Simulation summary

CoGaAl2 (space group Cmcm, #63)
functional: PBEsol+DMFT
electronic heat capacity coefficient γ: 4.500 mJ/(mol K²)

MgZrNi2 (space group Immm)
functional: PBEsol+DMFT
electronic heat capacity coefficient γ: 7.680 mJ/(mol K²)

Hf2Nb7 (space group C2/m)
functional: PBEsol+DMFT
electronic heat capacity coefficient γ: 32.805 mJ/(mol K²)

(100) TmCo2B2C surface (space group I4/mmm, #139), 6.9 Å film
functional: PBEsol+DMFT
electronic heat capacity coefficient γ: 14.574 mJ/(mol K²)

NiAlSn (space group F-43m, #216)
functional: PBEsol+DMFT
electronic heat capacity coefficient γ: 2.382 mJ/(mol K²)

Co7Ag (space group P-6m2, #187), +2.4% uniaxial strain along [11-20], other dimensions held
functional: PBEsol+DMFT
electronic heat capacity coefficient γ: 191.52 mJ/(mol K²)

Nb3Fe3Ni3InGa2 (space group Imm2)
functional: PBEsol+DMFT
electronic heat capacity coefficient γ: 73.01 mJ/(mol K²)

Pd4Sn (space group Fdd2, #43)
functional: PBEsol+DMFT
electronic heat capacity coefficient γ: 4.705 mJ/(mol K²)

FeGaAl (space group I4mm, #107)
functional: PBEsol+DMFT
electronic heat capacity coefficient γ: 1.248 mJ/(mol K²)

NiNb2S6 (space group C2/m, #12), sheet, 1 layer
functional: PBEsol+DMFT
electronic heat capacity coefficient γ: 4.734 mJ/(mol K²)

Nb2RuPt3Si4 (space group P-4m2, #115), at 15 GPa
functional: PBEsol+DMFT
electronic heat capacity coefficient γ: 16.31 mJ/(mol K²)

D022 TaPd3
functional: PBEsol+DMFT
electronic heat capacity coefficient γ: 3.224 mJ/(mol K²)

SrRhHgGa2 (space group P4/mmm, #123), on the lattice of SrCoHgGa2
functional: PBEsol+DMFT
electronic heat capacity coefficient γ: 5.590 mJ/(mol K²)

V2MoO6 (space group P42/mnm), (001) surface, 8.2 Å film
functional: PBEsol+DMFT
electronic heat capacity coefficient γ: 15.012 mJ/(mol K²)

Pt3Ni (space group P4/mmm), +1.6% uniaxial strain along [001]
functional: PBEsol+DMFT
electronic heat capacity coefficient γ: 21.968 mJ/(mol K²)

Hf2Nb2CN3 (space group P2/m)
functional: PBEsol+DMFT
electronic heat capacity coefficient γ: 7.984 mJ/(mol K²)